Calculated properties

Task: estimate the r2SCAN meta-GGA result for Ca5(BO3)3F (Cm) (remark: signs depend on the cell's orientation).
Answer: electro-optic coefficient r62 -0.42 pm/V, electro-optic coefficient r21 -0.29 pm/V, electro-optic coefficient r23 -0.22 pm/V and electro-optic coefficient r53 -0.10 pm/V

Task: estimate the r2SCAN and r2SCAN+rVV10 result for MgCdTeSe (R3m) (remark: signs depend on the cell's orientation).
Answer: electro-optic coefficient r33 2.98 pm/V, electro-optic coefficient r22 -2.23 pm/V, electro-optic coefficient r13 -0.96 pm/V and electro-optic coefficient r51 -0.79 pm/V

Task: estimate the r2SCAN and r2SCAN+rVV10 result for Ag3NbTe2Se2 (Cmm2) (remark: signs depend on the cell's orientation).
Answer: electro-optic coefficient r51 1.16 pm/V, electro-optic coefficient r33 -0.59 pm/V, electro-optic coefficient r13 0.31 pm/V, electro-optic coefficient r23 -0.18 pm/V and electro-optic coefficient r42 0.05 pm/V

Q: What does r2SCAN meta-GGA give for calcium monoaluminate (CaAl2O4) (P21) (remark: signs depend on the cell's orientation)?
A: The electro-optic coefficient r43 is -0.07 pm/V and the electro-optic coefficient r63 is -0.02 pm/V.

Task: estimate the r2SCAN meta-GGA result for CZSiS (Cu2ZnSiS4) (Pc) (remark: signs depend on the cell's orientation).
Answer: electro-optic coefficient r62 -0.49 pm/V, electro-optic coefficient r53 -0.33 pm/V, electro-optic coefficient r31 -0.31 pm/V and electro-optic coefficient r33 -0.22 pm/V

Q: What does r2SCAN meta-GGA give for BaLaZnNbO6 (P1) (remark: signs depend on the cell's orientation)?
A: The electro-optic coefficient r32 is 0.51 pm/V, the electro-optic coefficient r42 is 0.37 pm/V, the electro-optic coefficient r11 is 0.27 pm/V, the electro-optic coefficient r53 is 0.13 pm/V, the electro-optic coefficient r23 is 0.08 pm/V and the electro-optic coefficient r41 is -0.01 pm/V.

Task: estimate the r2SCAN meta-GGA result for RbSnIO6 (P6322) (remark: signs depend on the cell's orientation).
Answer: electro-optic coefficient r41 0.07 pm/V

Task: estimate the r2SCAN and r2SCAN+rVV10 result for InSe3 (P1) (remark: signs depend on the cell's orientation).
Answer: electro-optic coefficient r11 13.6 pm/V, electro-optic coefficient r22 -6.19 pm/V, electro-optic coefficient r33 -5.32 pm/V, electro-optic coefficient r62 -4.08 pm/V, electro-optic coefficient r42 -3.44 pm/V and electro-optic coefficient r43 3.42 pm/V